DFT results

r²SCAN+U run on LaTb3Cr4O12 (Pm) finished: heat of formation = -3.22 eV per atom
r²SCAN run on ScVCo2Sb2 (Pmn21), at 300 K finished: phonon thermal conductivity = 11 W m-1 K-1, isotope-pure lattice thermal conductivity (LTC) = 11 W m-1 K-1, lattice thermal conductivity at a crystallite size of 100 nm = 6.4 W m-1 K-1, lattice thermal diffusivity (D_lat) = 4.9 mm²/s, heat capacity at constant volume (Cv) = 2.22 MJ/(m³ K), heat-capacity-weighted phonon–phonon linewidth in per cent of frequency = 0.53
r²SCAN+U run on AlVO4 (P-1), neutral O vacancy finished: vacancy-induced change in total magnetic moment = 2 μB
GGA-PBEsol run on ZrPt3Ge2Si2 (Pm, monoclinic) finished: heat of formation = -0.53 eV per atom
GGA-PBEsol run on InAsS (P21/m, monoclinic), +2.4% [100] uniaxial strain (remark: doubtful: differences from other cells or methods may come from unequal k-meshes, smearings or other settings) finished: minimum optical phonon frequency ω_min at the Γ point (imaginary modes negative) = 27.75 cm^-1
r²SCAN with HSE06 band edges run on AuSb2–AlN(0001) interface (remark: this method failed its lab check) finished: barrier height ΦBn = 2.10 eV, barrier height ΦBp = 3.51 eV
r²SCAN run on Ba3Pd20O40 (Cm) finished: saturation magnetisation μ_0M_s = 0.089 T, spin polarisation P(EF) = 89 %
AM05 run on AlSb, substitutional germanium impurity at the aluminum site, 1-in-27 replacement finished: calculated largest spacing between adjacent energy levels near the Fermi level = 0.283 eV, calculated HOMO-LUMO gap = 0.000 eV; vs observed: undoped AlSb (sphalerite, F-43m): band gap = 1.6 eV (298 K)
r²SCAN run on BaAg5Sn7 (Imm2) finished: Bader partial charge averaged over Ba sites = 1.21 e, Bader partial charge averaged over Ag sites = -0.21 e, Bader partial charge averaged over Sn sites = -0.03 e
r²SCAN+rVV10 run on ScPt3(100) [Pm-3m]/SrO(100) [Fm-3m] stack finished: d_min (film–substrate) = 2.11 Å, interface dipole = 2.50 eV
r²SCAN run on EuGd2BeO5 (P21/c, monoclinic) finished: Be–O nearest-neighbor distance = 1.60 Å, Gd–O nearest-neighbor distance = 2.30 Å, Eu–O nearest-neighbor distance = 2.55 Å
r²SCAN shifted to the HSE06 gap run on AsPO5 (P212121, orthorhombic) finished: index of refraction along a at a wavelength of 589 nm = 1.75, refractive index at 589 nm for light polarized along b = 1.75, RI at 589 nm (along c) = 1.74